Simulation summary

rhombohedral Zn$_{2}$FeSbO$_{6}$ (R3) by r2SCAN+U => Sb 5p orbital occupancy per atom 1.1, occupied Sb 5p band centre relative to the VBM -4.94 eV, O 2p orbital occupancy per atom 5.2, occupied O 2p band centre relative to the VBM -2.73 eV
hexagonal Mg$_{3}$Rh$_{2}$PdIn$_{3}$ intermetallic (P-62m) by r2SCAN => Rh 4d orbital occupancy per atom 8.6, occupied Rh 4d band centre relative to E$_{F}$ -2.17 eV, Pd 4d orbital occupancy per atom 9.6, occupied Pd 4d band centre relative to E$_{F}$ -3.43 eV, In 5s orbital occupancy per atom 1.3, occupied In 5s band centre relative to E$_{F}$ -6.10 eV
monoclinic thallium scandium sulfide (Tl$_{5}$ScS$_{4}$) (C2/m) by r2SCAN+rVV10 => Tl 6s orbital occupancy per atom 1.7, occupied Tl 6s band centre relative to the VBM -4.83 eV, Tl 6p orbital occupancy per atom 1.1, Sc 3d orbital occupancy per atom 1.6, S 3p orbital occupancy per atom 4.7, occupied S 3p band centre relative to the VBM -2.43 eV
orthorhombic plutonium osmium boride (PuOsB$_{2}$) (Pnma) by r2SCAN => B 2p orbital occupancy per atom 2.3, occupied B 2p band centre relative to E$_{F}$ -4.30 eV
rhombohedral yttrium gold aluminum germanide (Y$_{2}$AuAl$_{6}$Ge$_{4}$) (R-3m) by r2SCAN => Y 4d orbital occupancy per atom 2.1, occupied Y 4d band centre relative to E$_{F}$ -3.11 eV, Au 5d orbital occupancy per atom 9.5, occupied Au 5d band centre relative to E$_{F}$ -7.01 eV, Al 3p orbital occupancy per atom 2.0, occupied Al 3p band centre relative to E$_{F}$ -4.85 eV
tetragonal MgRh$_{2}$Zn$_{2}$ intermetallic (P4/mbm) by r2SCAN => Rh 4d orbital occupancy per atom 8.9, occupied Rh 4d band centre relative to E$_{F}$ -2.06 eV, Zn 3d orbital occupancy per atom 10, occupied Zn 3d band centre relative to E$_{F}$ -7.07 eV
monoclinic gadolinium cobalt germanide (Gd$_{2}$Co$_{3}$Ge$_{5}$) (C2/c) by r2SCAN => Ge 4s orbital occupancy per atom 1.4, occupied Ge 4s band centre relative to E$_{F}$ -9.07 eV, Ge 4p orbital occupancy per atom 2.8, occupied Ge 4p band centre relative to E$_{F}$ -3.64 eV
tetragonal ytterbium ruthenium iridium germanide (YbRuIrGe$_{2}$) (I-4m2) by r2SCAN => Ir 5d orbital occupancy per atom 8.1, occupied Ir 5d band centre relative to E$_{F}$ -3.11 eV, Ge 4s orbital occupancy per atom 1.2, occupied Ge 4s band centre relative to E$_{F}$ -9.61 eV, Ge 4p orbital occupancy per atom 2.8, occupied Ge 4p band centre relative to E$_{F}$ -3.91 eV
triclinic AgAu$_{4}$Zn$_{7}$ intermetallic (P-1) by r2SCAN => Ag 4d orbital occupancy per atom 9.9, occupied Ag 4d band centre relative to E$_{F}$ -5.17 eV, Au 5d orbital occupancy per atom 9.8, occupied Au 5d band centre relative to E$_{F}$ -5.08 eV, Zn 3d orbital occupancy per atom 10, occupied Zn 3d band centre relative to E$_{F}$ -7.78 eV
lacunar spinel GaV$_{4}$Se$_{8}$ (F-43m) by r2SCAN => Ga 4s orbital occupancy per atom 1.1, occupied Ga 4s band centre relative to E$_{F}$ -8.16 eV, Ga 4p orbital occupancy per atom 1.7, V 3d orbital occupancy per atom 3.8, occupied V 3d band centre relative to E$_{F}$ -2.49 eV, Se 4p orbital occupancy per atom 4.5
orthorhombic lithium gadolinium silicide (Li$_{4}$Gd$_{3}$Si$_{4}$) (Immm) by r2SCAN => Gd 5d orbital occupancy per atom 2.2, occupied Gd 5d band centre relative to E$_{F}$ -1.91 eV, Gd 4f orbital occupancy per atom 7.0, occupied Gd 4f band centre relative to E$_{F}$ -5.11 eV, Si 3p orbital occupancy per atom 3.3, occupied Si 3p band centre relative to E$_{F}$ -1.69 eV
monoclinic YCoGa intermetallic (C2/m) by r2SCAN => Y 4d orbital occupancy per atom 2.1, occupied Y 4d band centre relative to E$_{F}$ -2.25 eV, Co 3d orbital occupancy per atom 7.8, occupied Co 3d band centre relative to E$_{F}$ -2.20 eV, Ga 4s orbital occupancy per atom 1.2, occupied Ga 4s band centre relative to E$_{F}$ -6.77 eV
C7H6FNO4 (C2/c) by r2SCAN+rVV10 => C 2p orbital occupancy per atom 2.5, occupied C 2p band centre relative to the VBM -5.03 eV, H 1s orbital occupancy per atom 0.5, occupied H 1s band centre relative to the VBM -6.36 eV, O 2p orbital occupancy per atom 4.7, occupied O 2p band centre relative to the VBM -2.94 eV
CaSnN2 (I-42d, No. 122) by r2SCAN => Sn 5s orbital occupancy per atom 1.0, occupied Sn 5s band centre relative to the VBM -8.04 eV, Sn 5p orbital occupancy per atom 1.2, occupied Sn 5p band centre relative to the VBM -2.94 eV, N 2p orbital occupancy per atom 4.5, occupied N 2p band centre relative to the VBM -1.82 eV
monoclinic barium ruthenium iridium oxide (Ba$_{20}$Ru$_{11}$IrO$_{48}$) (Pm) by r2SCAN => O 2p orbital occupancy per atom 5.0, occupied O 2p band centre relative to the VBM -3.62 eV
RhZn2Al (I-4m2) by r2SCAN => Rh 4d orbital occupancy per atom 8.7, occupied Rh 4d band centre relative to E$_{F}$ -2.75 eV, Zn 3d orbital occupancy per atom 9.9, occupied Zn 3d band centre relative to E$_{F}$ -7.80 eV, Al 3p orbital occupancy per atom 2.9, occupied Al 3p band centre relative to E$_{F}$ -4.14 eV